DFT results

Q: What does PET-MAD-S 1.6+D3(BJ) (machine-learned potential) give for Hg3ZnTe4 (Pm) (-2.4% uniaxial strain along [100])?
A: The lowest optical phonon at the zone centre (negative if imaginary) is 16.80 cm⁻¹.

Q: What does PBEsol give for Y$_4$HfZrN$_6$ (C2/m, No. 12) (-2.4% (001) biaxial strain)?
A: The lowest optical phonon at the zone centre (negative if imaginary) is 134.2 cm⁻¹.

Task: estimate the r2SCAN result for AgInC$_4$N$_4$ (P-43m, No. 215).
Answer: lowest optical phonon at the zone centre (negative if imaginary) 24.05 cm⁻¹, mean electronic relative permittivity 2.176, long-wavelength refractive index (mean over directions) 1.475 and birefringence (extraordinary less ordinary index) 0.000

Task: estimate the HSE06 result for KHI$_2$ (I4/mcm, No. 140).
Answer: lowest optical phonon at the zone centre (negative if imaginary) 24.38 cm⁻¹

Task: estimate the r2SCAN result for NaSiH (P2$_1$/m, No. 11).
Answer: lowest optical phonon at the zone centre (negative if imaginary) 131.5 cm⁻¹

Q: What does PBEsol give for InAl$_2$P$_2$Sb (I-4m2, No. 119) (under 2 GPa)?
A: The lowest optical phonon at the zone centre (negative if imaginary) is 63.70 cm⁻¹, the mean lattice thermal conductivity at 300 K is 24.11 W/(m K), the lattice thermal conductivity across the c axis at 300 K is 27.08 W/(m K) and the mean lattice thermal conductivity at 300 K with a single isotope of each element is 24.33 W/(m K).

Task: estimate the r2SCAN result for Au$_5$In (C2/m, No. 12).
Answer: lowest optical phonon at the zone centre (negative if imaginary) 39.65 cm⁻¹

Task: estimate the HSE06 result for PbO$_2$ (lead dioxide) (I4/m, No. 87) (under uniaxial strain of -4.5% in the [110] direction, other dimensions fixed).
Answer: lowest optical phonon at the zone centre (negative if imaginary) 45.41 cm⁻¹

Task: estimate the PBEsol result for AuIrO$_2$ (P6$_3$/mmc, No. 194).
Answer: lowest optical phonon at the zone centre (negative if imaginary) 34.62 cm⁻¹

Q: What does PBEsol give for MgY$_2$Ag (Fm-3m, No. 225)?
A: The lowest optical phonon at the zone centre (negative if imaginary) is 72.46 cm⁻¹, the electron-phonon coupling constant λ is 0.471 and the electrons' mean free path at 300 K is 3.124 nm.

Task: estimate the HISS result for V$_5$Al (Cmmm, No. 65) (under 10 GPa).
Answer: lowest optical phonon at the zone centre (negative if imaginary) 165.1 cm⁻¹

Q: What does r2SCAN+D3(BJ) give for cinnabar (mercury sulfide) (+0.75% shear deformation between [0001] and [1-100])?
A: The lowest optical phonon at the zone centre (negative if imaginary) is 36.38 cm⁻¹.